{"formula": "Fe5Si7", "sg": "I4mm", "xc": "GGA-PBEsol", "density of states within about 0.4 eV of the Fermi energy [states/eV per atom]": 0.819, "DOS spin polarization near EF [%]": -16.71, "largest single-site spin moment (m_max) [μ_B]": 0.395}
{"formula": "YRh4Si2", "sg": "P42/mnm", "case": "In substituting for Si, 1 in 8", "xc": "r²SCAN", "density of states within about 0.4 eV of the Fermi energy [states/eV per atom]": 0.621}
{"formula": "VSn4S3Se7", "sg": "P3m1", "case": "Sb(Sn) center (site 2 of 4), on 1 of 12 sublattice sites", "xc": "r2SCAN+D3(BJ)", "density of states within about 0.4 eV of the Fermi energy [states/eV per atom]": 0.263, "DOS spin polarization near EF [%]": 55.29, "largest single-site spin moment (m_max) [μ_B]": 1.760}
{"formula": "ScSe (scandium monoselenide)", "sg": "P63/mmc", "case": "V(Sc) (q = 0) center, 32-atom host supercell", "xc": "HSE06", "density of states within about 0.4 eV of the Fermi energy [states/eV per atom]": 0.355}
{"formula": "Ti4TaV3C4", "sg": "R3m", "case": "v(C) (q = 0) center (next to 3 Ti and 3 V), 24-atom host supercell", "xc": "MS-PBEl", "remark": "doubtful: the average over energy may be far from the value at the Fermi level itself, and can even change the other way", "density of states within about 0.4 eV of the Fermi energy [states/eV per atom]": 0.817}
{"formula": "Rh6PdCu", "sg": "C2/m", "case": "-0.75% biaxial strain parallel to (001)", "xc": "HISS", "density of states within about 0.4 eV of the Fermi energy [states/eV per atom]": 0.773}
{"formula": "Y3PdAuAgIn3", "sg": "P3", "case": "In(Y) (q = 0) center, 27-atom host supercell", "xc": "HSE12", "density of states within about 0.4 eV of the Fermi energy [states/eV per atom]": 0.325}
{"formula": "BaSr3N4Cl2", "sg": "P1", "xc": "r2SCAN+D3(BJ)-ATM", "density of states within about 0.4 eV of the Fermi energy [states/eV per atom]": 0.381, "ΔH_mix relative to Sr2N2Cl (C2/c) and Ba2N2Cl (C2/c) [meV atom⁻¹]": 8.242}
{"formula": "TaCo3Al2", "sg": "P4/mmm", "xc": "TM", "density of states within about 0.4 eV of the Fermi energy [states/eV per atom]": 0.539}
{"formula": "Pd4Ir4Si3Ge", "sg": "I4mm", "xc": "r²SCAN", "density of states within about 0.4 eV of the Fermi energy [states/eV per atom]": 0.466}
{"formula": "Ca2PtPd3Ga4", "sg": "C222", "xc": "GAM", "density of states within about 0.4 eV of the Fermi energy [states/eV per atom]": 0.468}
{"formula": "Ti4N", "sg": "Pm-3m", "case": "neutral N vacancy, 35-atom cell", "xc": "HSE06", "density of states within about 0.4 eV of the Fermi energy [states/eV per atom]": 0.707}